DFT results

Task: estimate the PBEsol result for Ru<sub>2</sub>GeTi (P4/mmm).
Answer: average Fermi velocity 3.344 10⁵ m/s, Hill shear modulus 96.60 GPa, Hill Young's modulus E<sub>H</sub> 255.2 GPa, C11 396.3 GPa, C12 168.9 GPa and C13 146.1 GPa